First-principles data

crystal, space group, system, method, remark, defect formation energy at mid-gap [eV]
LiSbF6, R-3, "F self-interstitial (F_i), optimal growth conditions for forming the defect", r2SCAN with HSE06 band edges, -, 2.29
w-BN, P63mc, "B on the N site (BN), optimal growth conditions for forming the defect", r2SCAN with HSE06 band edges, -, 4.62
Mg4TeSe3, R3m, "Te on the Se site (TeSe), 3a site, fractional coordinates 0, 0, 0.55, growth limit where the defect forms most readily", r2SCAN+rVV10 with HSE06 band edges, -, -0.04
Ga7Se10, R32, "H at an interstitial site (H_i), optimal growth conditions for forming the defect", r2SCAN+rVV10 with HSE06 band edges, -, 1.37
GaAl2As3, Cc, "Pm on Ga's site, in the growth that favours it most", r2SCAN with HSE06 band edges, -, 2.56
Mg2SeS, R-3m, "S-site F (FS), optimal growth conditions for forming the defect", r2SCAN with HSE06 band edges, -, 0.48
MgGa2GeN4, I-42m, "Ge-site Sb (SbGe), optimal growth conditions for forming the defect", r2SCAN with HSE06 band edges, further charges may be stable, 1.92
Ag2MgSiSe3S, Cm, "Ag vacancy (VAg), optimal growth conditions for forming the defect", r2SCAN with HSE06 band edges, -, -0.08
beta-Ca2SiO4, -, "Ca self-interstitial (Ca_i), optimal growth conditions for forming the defect", r2SCAN with HSE06 band edges, -, 2.63
Ag3BiO3, I41, "Bi-site Sn (SnBi), Wyckoff site 8b, x = 0.1, y = 0.78, z = 0.63, at equilibrium with the host's decomposition phases", r2SCAN with HSE06 band edges, -, 1.99
Mg3TeO6, R-3, "N on O's site, site 18f at 0.03 0.19 0.88, in the growth that favours it most", r2SCAN with HSE06 band edges, -, 4.41
CaCN2, R-3m, "N self-interstitial (N_i), optimal growth conditions for forming the defect", r2SCAN with HSE06 band edges, -, 4.60
Ga3AlO6, R-3, "Al vacancy (VAl), optimal growth conditions for forming the defect", r2SCAN with HSE06 band edges, -, 3.99
TlLuTe2, R-3m, "Te-site N (NTe), optimal growth conditions for forming the defect", r2SCAN+rVV10 with HSE06 band edges, -, 0.80
Ca3HfZr2N6, C2/m, "Hf vacancy (VHf), optimal growth conditions for forming the defect", r2SCAN with HSE06 band edges, further charges may be stable, 6.39
AgBO2, Cc, "B-site Si (SiB), chemical potential limit: equilibrium with host decomposition phases", r2SCAN with HSE06 band edges, -, 3.32
CaSc2O4, Cmcm, "Ca on Sc's site, in the growth that favours it most", r2SCAN with HSE06 band edges, further charges may be stable, 0.41
CuAlTeS, Cc, "H at an interstitial site (H_i), optimal growth conditions for forming the defect", r2SCAN with HSE06 band edges, -, 1.55
KCdSb, P4/nmm, "Cd-site Li (LiCd), optimal growth conditions for forming the defect", r2SCAN+rVV10 with HSE06 band edges, -, -0.18
Ag3NbSe2S2, Cmm2, "Ti on Nb's site, in the growth that favours it most", r2SCAN+rVV10 with HSE06 band edges, -, 0.18
Ba2B4Se13, P21/c, "Se-site P (PSe), Wyck. 4e, frac. coords 0.04 0.15 0.84, defect's lowest-energy growth limit", r2SCAN with HSE06 band edges, further charges may be stable, 1.45
GaS, R-3m, "S-site N (NS), optimal growth conditions for forming the defect", r2SCAN+rVV10 with HSE06 band edges, -, 1.40
CaGe2O5, P-1, "Ca self-interstitial (Ca_i), optimal growth conditions for forming the defect", r2SCAN with HSE06 band edges, -, 3.50